[r²SCAN+rVV10] monoclinic Cu2MgSiSe3S (Cm): highest AO figure of merit for longitudinal acoustic waves = 6.90 10⁻¹⁵ s³/kg, maximum Brillouin figure of merit n⁷p²/(ρv) = 203.9 10⁻⁹ m² s/kg, pressure coefficient of the mean refractive index = -0.60 10⁻³ per GPa, maximum stress-optic constant C = 34.58 per TPa